First-principles data

r²SCAN+rVV10 predicts that a-Zn0.38Ge0.3W0.2Ga0.12Ox (remark: a learned potential made the glass) has a Cahill–Pohl κ_min at 300 K of 0.77 W/(m·K), a Cahill-Pohl minimum thermal conductivity at high temperature of 0.83 W/(m·K), a longitudinal sound velocity of 4.12 km s⁻¹ and a v_T of 2.18 km s⁻¹.